First-principles data

Ag2Al6AsP3S4 in Pm / a search for surface states (r²SCAN) / calculated energy range of the band gap covered by surface states: 0.05 eV / calculated intrusion of filled surface bands into the bulk gap: 0.05 eV / calculated extension of empty surface states into the gap from the conduction band edge: 0.00 eV
CdAl4As4S in Pmn2_1 / a search for surface states (r²SCAN) / calculated energy range of the band gap covered by surface states: 0.05 eV / calculated intrusion of filled surface bands into the bulk gap: 0.00 eV / calculated extension of empty surface states into the gap from the conduction band edge: 0.05 eV